Computed values

When tetragonal Cs3RuCl7 (P4/mbm) is calculated with r2SCAN+rVV10, the cell volume V is 691.0 Å³, the number of formula units Z is 2 and the volume per atom is 31.41 Å³.
We ran MACE-MPA-0 (machine-learned potential) on rhombohedral HgTiO3 (R-3) and found that its cell volume V (hexagonal axes, Z = 6) is 385.8 Å³.
When tetragonal ErAgTe2 (P-421m) is calculated with PET-OMat-S (machine-learned potential), the cell volume V (Z = 2) is 234.7 Å³.
We ran HSE06 on tetragonal LiAgSr2As2 (P-4m2) and found that its cell volume V is 144.4 Å³ and its number of atoms in the cell is 6.
When rhombohedral Zn2STe (R3m) is calculated with PBEsol, the cell volume V (hexagonal axes) is 281.7 Å³ and the number of formula units Z is 3.
We ran r2SCAN on tetragonal Cu2Se (P4212) and found that its cell volume V is 114.1 Å³ and its number of atoms in the cell is 6.
We ran r2SCAN on orthorhombic Nb3Si2B2 (Immm) and found that its cell volume V is 177.4 Å³, its number of formula units Z is 2 and its volume per atom is 12.67 Å³.
We ran Tersoff (force field) on BeO (F-43m) and found that its cell volume V is 59.32 Å³ and its number of formula units Z is 4.
We ran HSE06+D3 on rhombohedral TlLuS2 (R-3m) and found that its cell volume V (hexagonal axes) is 288.7 Å³ and its number of atoms in the cell is 12.
We ran r2SCAN on orthorhombic MnNb3O6 (Immm) and found that its cell volume V (40 atoms) is 471.6 Å³.
When tetragonal NaYTe4 (P4/nbm) is calculated with r2SCAN, the cell volume V (Z = 2) is 375.5 Å³.
When WPdGe (P-62m) is calculated with LDA, the cell volume V (9 atoms) is 131.8 Å³ and the volume per atom is 14.64 Å³.
When tetragonal ordered Ta0.75Nb0.25Ru (I4/mmm) is calculated with PBEsol, the cell volume V is 248.7 Å³ and the number of atoms in the cell is 16.
We ran PET-OMat-S (machine-learned potential) on AuCuSn2 (P-6m2) and found that its cell volume V (Z = 2) is 172.8 Å³.
We ran PBEsol on VCrPt2 (P4/mmm) (remark: doubtful) and found that its cell volume V is 54.46 Å³ and its number of atoms in the cell is 4.
When orthorhombic CaPtO3 (Cmcm) is calculated with LDA, the cell volume V is 217.8 Å³ and the number of formula units Z is 4.